Task: estimate the DFT-r2SCAN result for CsCrS<sub>2</sub> [R-3m, no. 166] (remark: other calculations of this phase find no net moment).
Answer: magnetic moment 3.0 μB per formula unit

Q: What does r2SCAN+U give for Ca2FeZrO6 [P21/c] (remark: the magnetic order is undecided)?
A: The total spin moment is 4.0 μB/formula unit.

Task: estimate the r2SCAN+U result for CuCrTeO<sub>6</sub> [P2<sub>1</sub>, no. 4] (remark: the magnetic order is undecided).
Answer: total spin moment 0.00 μB per formula unit

Task: estimate the revPBE+D3 result for L21 Ni<sub>2</sub>NbAl.
Answer: magnetic moment per formula unit 0.00 μB